{"compound": "Cu₉Ti", "space_group": "C2/m", "method": "DFT-r2SCAN", "width of the hyperbolic frequency range [eV]": 0.00, "mean ε2 over 800–2500 nm (interband only, no Drude term)": 46}